Simulation summary

We ran r²SCAN on C2Ga2Nb3Ta [#156] and found that its imaginary part of the interband dielectric function at 0.5 eV is 27, its imaginary part of the interband dielectric function at 0.75 eV is 28, its imaginary part of the interband dielectric function at 1 eV is 25, its imaginary part of the interband dielectric function at 1.25 eV is 24, its imaginary part of the interband dielectric function at 1.5 eV is 18 and its imaginary part of the interband dielectric function at 2 eV is 17.
When free carriers (electrons) in Cd2K2O3 [#14] is calculated with HSE06 with spin–orbit coupling, the 300 K Seebeck coefficient when doped to 1e+18 carriers per cubic centimeter is -334 μV/K, the 300 K Seebeck coefficient when doped to 1e+19 carriers per cubic centimeter is -152 μV/K and the 300 K Seebeck coefficient when doped to 1e+20 carriers per cubic centimeter is -42 μV/K.
When Cu2FeNiZr8 [#89] (applied [001]–[110] shear of +3.6%) is calculated with BEEF-vdW, the N(E) within ~0.4 eV of EF is 1.257 states/eV per atom.
We ran r²SCAN on YPS [Pnma] and found that its vibrational free energy at 50 K is 41 meV atom⁻¹, its vibrational free energy at 100 K is 39 meV atom⁻¹, its vibrational free energy at 200 K is 26 meV atom⁻¹, its vibrational free energy at 298 K is 3 meV atom⁻¹, its vibrational free energy at 600 K is -109 meV atom⁻¹ and its vibrational free energy at 1000 K is -315 meV atom⁻¹.